Calculated properties

With DFT-LDA, we obtain for NaK2OBr in P4/mmm, #123 a computed electronic band gap of 1.21 eV.

With r²SCAN+rVV10, we obtain for scandium oxide chloride in Pmmn, no. 59 a first-order pressure coefficient of the electronic gap of 3.4 meV/GPa, a computed derivative of the band gap with respect to ln V of -0.09 eV, a computed volume deformation potential of the minimum direct band gap of -0.09 eV and an inverse volume compressibility of 27.1 GPa.

With HSE06 hybrid DFT, we obtain for TiMoSi in Ima2 a computed electronic band gap of 0.00 eV.

With DFT-LDA, we obtain for Ag$_2$Au in I4/mmm, no. 139 (biaxial ε$_∥$ = +2%, (001) plane) an electronic density of states near the Fermi level (within about 0.2 eV) of 0.277 states/eV per atom and an average Fermi velocity of 11.81 10⁵ m/s.

With r2SCAN meta-GGA, we obtain for La$_3$WO$_6$Cl$_3$ in P6$_3$/m, no. 176 an upper limit of the phonon spectrum of 776 cm-1, a first moment of the normalized phonon density of states of 288 cm-1, a Debye temperature Θ$_D$ based on the mean phonon frequency ⟨ω⟩ of 552 K, a maximum phonon gap width Δω$_{max}$ of 102 cm-1, an energy of zero-point lattice vibrations of 53.5 meV atom⁻¹ and an isochoric specific heat capacity (298 K) of 0.334 J/(g K).

With r²SCAN+U, we obtain for BaMnCrO$_6$ in P2$_1$/c, no. 14 an average volume per atom of 14.2 A^3/atom.

Calculations on Li3FeAl2O6 in Pna21 with r²SCAN+U yield a computed min. direct gap of 3.71 eV.

Calculations on Sr$_3$Bi$_2$O in Cmcm, no. 63 with r²SCAN+rVV10 yield an ε″ (interband, 3 eV) of 6.4 and an ε″ (interband, 5 eV) of 7.0.

With r2SCAN meta-GGA, we obtain for WFe$_5$Al$_4$ in P4/mmm, no. 123 a d(log moment)/d(log volume) of 1.65 and an inverse volume compressibility of 136 GPa.

With HSE06 hybrid DFT, we obtain for Ru2BaKO8 in C2/m, #12 a computed single-spin-channel band gap of 4.03 eV.

With DFT (PBEsol), we obtain for Sc$_2$GaP in Cmcm, no. 63 (biaxial ε$_∥$ = -0.5%, (001) plane) an electronic density of states near the Fermi level (within about 0.2 eV) of 0.451 states/eV per atom, a ΔE vs. the undeformed cell of 0.453 meV atom⁻¹ and an average of the two in-plane principal stresses (tension taken as positive) of -0.847 GPa.

Calculations on strontium silicofluoride in R$\bar{3}$, no. 148 with r²SCAN shifted to the HSE06 gap yield an absorption threshold for vertical transitions at α = 1 μm⁻¹ of 10.48 eV, a computed onset energy in excess of the band gap E$_g$ of 0.58 eV, an absorption threshold for vertical transitions at α = 10 μm⁻¹ of 11.00 eV, a 589 nm absorption coefficient due to k-conserving transitions of 0.00 per μm and a maximum theoretical PV efficiency for a 0.5-micrometer-thick absorber (direct absorption only) of 0.0 %.

With r²SCAN+rVV10, we obtain for CaPTe3 in P21/c an average volume per atom of 30.7 A^3/atom.

Calculations on Li$_2$Ba$_4$Cd$_3$P$_6$ in Cmcm, no. 63 with r²SCAN+rVV10 yield an E_above_hull of 0.0 meV atom⁻¹, a crystal binding energy relative to isolated atoms of 3.47 eV/atom and a D$_{calc}$ of 4.84 g/cm³.

Calculations on Cu$_3$S$_2$ in P$\bar{4}$2$_1$m, no. 113 with r2SCAN meta-GGA (remark: metallic, and in good metals electrons carry most of the heat) yield a bulk/shear modulus ratio of 3.27, a longitudinal speed of sound of 5.07 km s⁻¹, a shear wave velocity of 2.36 km s⁻¹, an average sound speed v$_{avg}$ of 2.66 km s⁻¹, a Θ$_D$ of 319 K and an amorphous limit of the lattice thermal conductivity of 0.88 W/m·K.

With r²SCAN+rVV10 with HSE06 band edges, we obtain for interstitial H in CsTeSe$_3$ in P2$_1$/c, no. 14 (at the chemical potential limit most favorable to the defect) (remark: further charges may be stable) a defect formation enthalpy with the Fermi energy at midgap of 1.07 eV.

With r²SCAN shifted to the HSE06 gap, we obtain for Ca$_2$LaTaO$_6$ in Pc, no. 7 a refractive index extrapolated to infinite wavelength of 1.97, a clamped-ion dielectric permittivity ε(∞) of 3.89, an index of refraction n for 589 nm light of 2.01, a long-wavelength birefringence of 0.034, a double refraction for 589 nm light of 0.037 and an Abbe coefficient of 40.

Calculations on Cu$_2$PdSnSe$_4$ in I$\bar{4}$2m, no. 121 with r2SCAN meta-GGA yield a selenium electric field gradient (V$_{zz}$) of 21.0 ×10²¹ V/m² and an asymmetry parameter η of the Se EFG tensor of 0.33.

Calculations on a random mixed crystal of Sn$_{0.881}$Zr$_{0.119}$O$_2$ in P4$_2$/mnm, no. 136 with r2SCAN meta-GGA yield a formation energy from the elements of -2.08 eV/atom.

With r²SCAN+rVV10, we obtain for C$_{13}$H$_{10}$ClNO$_3$S in P$\bar{1}$, no. 2 a hole effective mass at 6° from the a axis of 7.6 m_e and a hole mass 16° off [01$\bar{1}$] of 44 m_e.

With MACE-MPA-0+D3(BJ) (machine-learned potential), we obtain for K$_2$SiGeH$_6$ in Pm, no. 6 (remark: without LO-TO splitting) a highest phonon wavenumber at q = 0 (without LO–TO splitting) of 1865 cm-1.

With r²SCAN+rVV10, we obtain for V$_4$MoSe$_9$S in R3m, no. 160 a NN Mo–S separation of 2.43 Å, a NN V–Se separation of 2.48 Å and a NN Mo–Se separation of 2.54 Å.

With r2SCAN meta-GGA, we obtain for a (001)-oriented surface of low-temperature Ni$_3$Sn$_2$ (Sn-terminated, with 3 Ni beneath) a surface energy σ of 1.29 J m-2.

With r2SCAN meta-GGA, we obtain for Mg$_3$Zn$_2$Ga$_9$ in Immm, no. 71 a single-crystal elastic constant C11 of 110 GPa, a single-crystal elastic constant C12 of 52.7 GPa, a single-crystal elastic constant C13 of 35.6 GPa, a single-crystal elastic constant C22 of 80.3 GPa, a single-crystal elastic constant C23 of 50.8 GPa and a single-crystal elastic constant C33 of 96.6 GPa.